First-principles data

orthorhombic Br₄Na₂Sn (space group Cmmm); SCAN+rVV10; volume of the unit cell: 414.1 Å³; number of formula units Z: 2; volume per atom: 29.58 Å³